Calculated properties

Task: estimate the vdW-DF-cx result for tetragonal mercury zinc selenide Hg2Zn5Se7 (I-4m2, #119).
Answer: unit cell volume 701.4 Å³, number of formula units Z 2 and volume per atom 25.05 Å³

Q: What does MACE-MPA-0 (machine-learned potential) give for Lu2TaNbO8 (Immm)?
A: The unit cell volume is 312.6 Å³ and the number of atoms in the cell is 24.

Q: What does r²SCAN give for spinel Al2MgSe4?
A: The unit cell volume is 1246 Å³, the number of formula units Z is 8 and the volume per atom is 22.24 Å³.

Task: estimate the SevenNet-l3i5 (machine-learned potential) result for rhombohedral calcium mercury selenide CaHgSe2 (R-3m, #166).
Answer: unit cell volume (hexagonal axes, 12 atoms) 310.8 Å³ and volume per atom 25.90 Å³

Q: What does MACE-MPA-0 (machine-learned potential) give for tetragonal CuFeO3SeSr2 (P4/nmm, #129)?
A: The unit cell volume (Z = 2) is 255.9 Å³ and the volume per atom is 15.99 Å³.

Task: estimate the EAM (force field) result for orthorhombic intermetallic Ta2W3Al6 (Amm2, #38) (remark: doubtful: it relaxed to a cell whose proportions differ from the given one's by over 8%).
Answer: unit cell volume (22 atoms) 389.6 Å³ and volume per atom 17.71 Å³

Q: What does r²SCAN give for orthorhombic barium zinc oxide BaZn2O3 (Immm, #71)?
A: The unit cell volume (12 atoms) is 160.7 Å³ and the volume per atom is 13.39 Å³.

Q: What does r2SCAN+rVV10 give for Zn3O2S (P61)?
A: The unit cell volume (36 atoms) is 498.6 Å³.

Q: What does GGA-PBEsol give for orthorhombic intermetallic LiNi2 (Imma, #74)?
A: The unit cell volume is 125.4 Å³, the number of formula units Z is 4 and the volume per atom is 10.45 Å³.

Q: What does r²SCAN give for tetragonal lithium neodymium silicide LiNd2Si2 (P4/mbm, #127)?
A: The unit cell volume is 239.1 Å³, the number of formula units Z is 2 and the volume per atom is 23.91 Å³.

Q: What does PET-OMat-S (machine-learned potential) give for LaNi2Si2 (Fmmm)?
A: The unit cell volume is 326.8 Å³ and the number of formula units Z is 4.

Task: estimate the r²SCAN result for cubic intermetallic Ti2MoZn (Fm-3m, #225).
Answer: unit cell volume 247.8 Å³, number of atoms in the cell 16 and volume per atom 15.49 Å³

Task: estimate the r²SCAN result for rhombohedral intermetallic HfAu3 (R-3m, #166).
Answer: unit cell volume (hexagonal axes) 660.6 Å³ and number of formula units Z 9

Task: estimate the MACE-MPA-0 (machine-learned potential) result for rhombohedral calcium zinc oxide Ca3Zn2O5 (R-3m, #166).
Answer: unit cell volume (hexagonal axes) 372.6 Å³ and number of atoms in the cell 30

Q: What does r²SCAN give for RbNaTl2V2O7 (P3)?
A: The unit cell volume (Z = 1) is 222.7 Å³.

Task: estimate the PET-OMat-S (machine-learned potential) result for wurtzite BP (P63mc).
Answer: unit cell volume 47.08 Å³, number of atoms in the cell 4 and volume per atom 11.77 Å³

Task: estimate the HSE result for tetragonal magnesium lead phosphide MgPbP2 (I-42d, #122).
Answer: unit cell volume 419.3 Å³ and number of atoms in the cell 16

Q: What does GGA-PBEsol give for cubic intermetallic Ni4In5Sn3 (P-43m, #215)?
A: The unit cell volume (12 atoms) is 230.7 Å³.

Task: estimate the GGA-PBEsol result for monoclinic nickel vanadium sulfide NiV4S8 (C2/m, #12).
Answer: unit cell volume (26 atoms) 387.9 Å³

Task: estimate the LDA result for hexagonal hafnium molybdenum nitride HfMoN2 (P-6m2, #187).
Answer: unit cell volume (Z = 1) 41.35 Å³ and volume per atom 10.34 Å³

Task: estimate the HSE result for Co3Ag2Cu2 (C2/m) (remark: doubtful).
Answer: unit cell volume 194.8 Å³ and number of atoms in the cell 14

Q: What does MACE-MPA-0 (machine-learned potential) give for monoclinic Br2Cl4KMoRb (C2, #5)?
A: The unit cell volume (Z = 2) is 572.8 Å³.

Q: What does HSE give for trigonal lead zinc sulfide PbZn2S3 (P3m1, #156)?
A: The unit cell volume (Z = 1) is 145.4 Å³.

Task: estimate the GGA-PBE result for monoclinic hafnium nickel silicide Hf3NiSi4 (Pm, #6).
Answer: unit cell volume 130.9 Å³ and number of atoms in the cell 8